Computed values

DFT-HSE06 run on Zr2NbVO8F2 (Cm) finished: cell volume V (28 atoms) = 394.5 Å³, volume per atom = 14.09 Å³
r2SCAN+rVV10 run on In3Te2 (R-3m) finished: unit-cell volume (hexagonal axes) = 454.6 Å³, number of atoms in the cell = 15
HSE06+D3 run on titanium dichloride (P6_3/mmc) finished: cell volume (6 atoms) = 118.1 Å³
RPBE run on Hg2AsI (R3m) (remark: doubtful: it relaxed to a cell whose proportions differ from the given one's by over 8%) finished: conventional cell volume (hexagonal axes, Z = 3) = 511.4 Å³
DFT-PBEsol run on intermetallic NbAg2Cu (P4/mmm) finished: volume of the unit cell (Z = 1) = 64.16 Å³, volume per atom = 16.04 Å³
PET-OMAD-S (machine-learned potential) run on ZnCd3Te4 (P-43m) finished: conventional cell volume = 260.6 Å³, number of atoms in the cell = 8
HSE06+D3 run on C6H12As2O8 (P-1) finished: cell volume (Z = 1) = 312.1 Å³, volume per atom = 11.15 Å³
PET-MAD-S 1.6 (machine-learned potential) run on Cs2SeBr6 (Fm-3m) finished: unit cell volume (36 atoms) = 1289 Å³
PBE+D3(BJ) run on In2SeS (P-6m2) finished: cell volume = 221.2 Å³, number of formula units Z = 2
r2SCANh run on alpha-arsenic tritelluride finished: unit cell volume = 617.4 Å³, number of formula units Z = 4
PET-OMat-S (machine-learned potential) run on zirconium(IV) sulfide (P4_2/nmc) finished: unit cell volume (Z = 2) = 125.9 Å³
SevenNet-0 (machine-learned potential) run on intermetallic Lu2Ru3Pt (R-3m) finished: cell volume (hexagonal axes, Z = 3) = 318.0 Å³